Calculated properties

With r2SCAN+U, we obtain for silver cadmium chromium fluoride (AgCdCrF₅) [Pmmm, no. 47] a unit cell volume (8 atoms) of 142.6 Å³. With DFT (PBE), we obtain for cubic LiNbO₃ a unit cell volume (5 atoms) of 61.78 Å³.